Computed values

crystal & symmetry & theory & result \\
\hline
lithium aluminum diselenide & I$\bar{4}$2d & DFT-HSE06 & unit-cell volume 369.7 Å³; number of formula units Z 4; volume per atom 23.11 Å³ \\
Ir$_{4}$SiTe$_{7}$ & R3 & DFT-r2SCAN & unit cell volume (hexagonal axes, Z = 3) 787.7 Å³ \\
Be$_{5}$CdTe$_{6}$ & P31m & DFT-r2SCAN & unit cell volume (12 atoms) 293.1 Å³ \\
ordered Mg$_{0.5}$Hg$_{0.5}$SnO$_{3}$ & R3 & DFT-HSE06 & conventional cell volume (hexagonal axes, 30 atoms) 368.5 Å³; volume per atom 12.28 Å³ \\
zinc metasilicate & Pnma & rigid-ion Morse (force field) & volume of the conventional unit cell (20 atoms) 171.2 Å³; volume per atom 8.562 Å³ \\
LiSbS2 & Pna21 & DFT-r2SCAN & unit cell volume (16 atoms) 351.2 Å³; volume per atom 21.95 Å³ \\
Cu$_{2}$ZnGaTe$_{4}$ & C2 & MACE-MPA-0 (machine-learned potential) & volume of the conventional unit cell (16 atoms) 451.8 Å³; volume per atom 28.24 Å³ \\
ScAl$_{4}$As$_{5}$ & I$\bar{4}$ & DFT-HSE06 & unit cell volume (Z = 2) 480.6 Å³ \\